Simulation summary

NEVPT2 run on MgZn2S3 (magnesium zinc sulfide) (#43) finished: Co(II) ⁴T1(F) d–d band energy = 0.831 eV, Co²⁺ ⁴A_2 → ⁴T_1(P) transition energy = 2.35 eV